Calculated properties

Within DFT (r2SCAN), In₄PtPd₃Ba₂ (space group P4̄m2) is found to have a plasma frequency of 4.19 eV, a root-mean-square Fermi velocity of 5.55 ×10⁵ m/s, an interconnect figure of merit ρλ of 16.5 ×10⁻¹⁶ Ω m², a lowest plasma frequency ωp of 2.89 eV, a maximum plasma frequency of 4.70 eV and a ρ0λ along the best axis of 12.7 ×10⁻¹⁶ Ω m².

Within DFT (r2SCAN), Au₂SrSi (space group Cmcm) is found to have a plasma frequency of 3.70 eV, a root-mean-square Fermi velocity of 6.00 ×10⁵ m/s, an interconnect figure of merit ρλ of 22.6 ×10⁻¹⁶ Ω m², a lowest plasma frequency ωp of 2.90 eV, a maximum plasma frequency of 4.17 eV and a ρ0λ along the best axis of 18.8 ×10⁻¹⁶ Ω m².